TiNi<sub>2</sub>Zn [Fm-3m] / r2SCAN / absorption cross section per unit volume of a small sphere in water from 400 to 700 nm 10 μm²/μm³ / absorption cross section per unit volume of a small sphere in water from 700 to 1350 nm 7.4 μm²/μm³
YbCr<sub>2</sub>Si<sub>2</sub> [I4/mmm] / r2SCAN / absorption cross section per unit volume of a small sphere in water from 400 to 700 nm 14 μm²/μm³ / absorption cross section per unit volume of a small sphere in water from 700 to 1350 nm 6.4 μm²/μm³
RhPdGe2 [Pmc21] / r2SCAN / absorption cross section per unit volume of a small sphere in water from 400 to 700 nm 11 μm²/μm³ / absorption cross section per unit volume of a small sphere in water from 700 to 1350 nm 4.2 μm²/μm³
Sr3Cu2Ga7 [R-3m] / r2SCAN / absorption cross section per unit volume of a small sphere in water from 400 to 700 nm 17 μm²/μm³ / absorption cross section per unit volume of a small sphere in water from 700 to 1350 nm 3.9 μm²/μm³
Y5Si2Bi2 [Cmce] / r2SCAN+rVV10 / absorption cross section per unit volume of a small sphere in water from 400 to 700 nm 15 μm²/μm³ / absorption cross section per unit volume of a small sphere in water from 700 to 1350 nm 5.4 μm²/μm³
CaAu<sub>2</sub>Ga [P6<sub>3</sub>/mmc] / r2SCAN / absorption cross section per unit volume of a small sphere in water from 400 to 700 nm 32 μm²/μm³ / absorption cross section per unit volume of a small sphere in water from 700 to 1350 nm 3.4 μm²/μm³
CaLaPt4 [F-43m] / r2SCAN / absorption cross section per unit volume of a small sphere in water from 400 to 700 nm 16 μm²/μm³ / absorption cross section per unit volume of a small sphere in water from 700 to 1350 nm 4.7 μm²/μm³
La3Ru2Al3 [C2/m] / r2SCAN / absorption cross section per unit volume of a small sphere in water from 400 to 700 nm 16 μm²/μm³ / absorption cross section per unit volume of a small sphere in water from 700 to 1350 nm 5.4 μm²/μm³
Ag<sub>5</sub>SbO<sub>4</sub> [C2/m] / r2SCAN / absorption cross section per unit volume of a small sphere in water from 400 to 700 nm 15 μm²/μm³ / absorption cross section per unit volume of a small sphere in water from 700 to 1350 nm 14 μm²/μm³
Zr<sub>3</sub>NiAu<sub>2</sub>Al<sub>3</sub> [P-62m] / r2SCAN / absorption cross section per unit volume of a small sphere in water from 400 to 700 nm 14 μm²/μm³ / absorption cross section per unit volume of a small sphere in water from 700 to 1350 nm 4.8 μm²/μm³
Y<sub>6</sub>Ag<sub>5</sub>Sn [Immm] / r2SCAN / absorption cross section per unit volume of a small sphere in water from 400 to 700 nm 23 μm²/μm³ / absorption cross section per unit volume of a small sphere in water from 700 to 1350 nm 9.0 μm²/μm³
Ag2AuAl [C2/m] / r2SCAN / absorption cross section per unit volume of a small sphere in water from 400 to 700 nm 20 μm²/μm³ / absorption cross section per unit volume of a small sphere in water from 700 to 1350 nm 2.9 μm²/μm³
YMg<sub>4</sub>Zn<sub>2</sub> [P4<sub>2</sub>/mnm] / r2SCAN / absorption cross section per unit volume of a small sphere in water from 400 to 700 nm 17 μm²/μm³ / absorption cross section per unit volume of a small sphere in water from 700 to 1350 nm 3.4 μm²/μm³
Y<sub>2</sub>Cu<sub>3</sub>Au [Fmmm] / r2SCAN / absorption cross section per unit volume of a small sphere in water from 400 to 700 nm 29 μm²/μm³ / absorption cross section per unit volume of a small sphere in water from 700 to 1350 nm 3.5 μm²/μm³
CaNi<sub>3</sub>Al<sub>2</sub> [P6/mmm] / r2SCAN / absorption cross section per unit volume of a small sphere in water from 400 to 700 nm 28 μm²/μm³ / absorption cross section per unit volume of a small sphere in water from 700 to 1350 nm 3.9 μm²/μm³
Ba<sub>3</sub>Zn<sub>2</sub>Ge<sub>2</sub> [C2/m] / r2SCAN / absorption cross section per unit volume of a small sphere in water from 400 to 700 nm 17 μm²/μm³ / absorption cross section per unit volume of a small sphere in water from 700 to 1350 nm 6.7 μm²/μm³
BaPd [Cmcm] / r2SCAN / absorption cross section per unit volume of a small sphere in water from 400 to 700 nm 18 μm²/μm³ / absorption cross section per unit volume of a small sphere in water from 700 to 1350 nm 7.2 μm²/μm³
TaNi<sub>4</sub>Cu [F-43m] / r2SCAN / absorption cross section per unit volume of a small sphere in water from 400 to 700 nm 13 μm²/μm³ / absorption cross section per unit volume of a small sphere in water from 700 to 1350 nm 3.3 μm²/μm³
Sr2Pt4In3Ge [P-4m2] / r2SCAN / absorption cross section per unit volume of a small sphere in water from 400 to 700 nm 28 μm²/μm³ / absorption cross section per unit volume of a small sphere in water from 700 to 1350 nm 4.8 μm²/μm³
Sc<sub>5</sub>IrPt<sub>4</sub> [P4/mmm] / r2SCAN / absorption cross section per unit volume of a small sphere in water from 400 to 700 nm 31 μm²/μm³ / absorption cross section per unit volume of a small sphere in water from 700 to 1350 nm 5.2 μm²/μm³
La<sub>2</sub>Au<sub>2</sub>Zn<sub>3</sub> [C2/m] / r2SCAN / absorption cross section per unit volume of a small sphere in water from 400 to 700 nm 23 μm²/μm³ / absorption cross section per unit volume of a small sphere in water from 700 to 1350 nm 4.2 μm²/μm³
Zr<sub>4</sub>InC<sub>2</sub>Sb [P-6m2] / r2SCAN / absorption cross section per unit volume of a small sphere in water from 400 to 700 nm 18 μm²/μm³ / absorption cross section per unit volume of a small sphere in water from 700 to 1350 nm 5.4 μm²/μm³
Zr<sub>5</sub>Ga<sub>2</sub>Sb [I4/mcm] / r2SCAN / absorption cross section per unit volume of a small sphere in water from 400 to 700 nm 16 μm²/μm³ / absorption cross section per unit volume of a small sphere in water from 700 to 1350 nm 7.2 μm²/μm³
Pd2PtBi [P4/mmm] / r2SCAN / absorption cross section per unit volume of a small sphere in water from 400 to 700 nm 10 μm²/μm³ / absorption cross section per unit volume of a small sphere in water from 700 to 1350 nm 4.0 μm²/μm³